First-principles data

[PBEsol+DMFT] ScRhAgAu [Pmmm]: electronic specific heat coefficient Cel/T = 1.316 mJ/(mol K²)
[PBEsol+DMFT] V2NbWTe8 [Pmm2]: electronic specific heat coefficient Cel/T = 54.91 mJ/(mol K²)